Computed values

crystal, symmetry, method, cell volume V (Z = 1) [Å³]
CaPSbZn2, "Pmmm, #47", PET-OMAD-S (machine-learned potential), 110.6